Calculated properties

HfRu4Y3 in P4/mmm | r2SCAN | N(EF): 0.52 per eV per atom
Sc2TiZn in P4/mmm | PET-MAD-S 1.6 (machine-learned potential) (remark: without LO-TO splitting) | maximum zone-center phonon frequency (no LO-TO splitting): 221 cm-1